Simulation summary

* Ca2Ag3Al4Sn (P-4m2), 119Sn Mössbauer parameters: r2SCAN isomer shift against CaSnO3 or SnO2 (Sn) 1.84 mm/s, quadrupole splitting (Sn) 0.58 mm/s, field gradient Vzz (Sn) -7.01 ×10²¹ V/m², field gradient's asymmetry (Sn) 0.00
* Au3Sn2 (Fdd2), 119Sn Mössbauer parameters: r2SCAN isomer shift against CaSnO3 or SnO2 (Sn) 2.68 mm/s, quadrupole splitting (Sn) 0.25 mm/s, field gradient Vzz (Sn) -2.66 ×10²¹ V/m², field gradient's asymmetry (Sn) 0.86
* Au8Ga2Sn (C2/m), 119Sn Mössbauer parameters: r2SCAN isomer shift against CaSnO3 or SnO2 (Sn) 2.11 mm/s, quadrupole splitting (Sn) 0.76 mm/s, field gradient Vzz (Sn) -9.03 ×10²¹ V/m², field gradient's asymmetry (Sn) 0.27
* SnN2I2 (C2/m), 119Sn Mössbauer parameters: r2SCAN+rVV10 isomer shift against CaSnO3 or SnO2 (Sn) 4.06 mm/s, quadrupole splitting (Sn) -0.04 mm/s, field gradient Vzz (Sn) 0.51 ×10²¹ V/m², field gradient's asymmetry (Sn) 0.11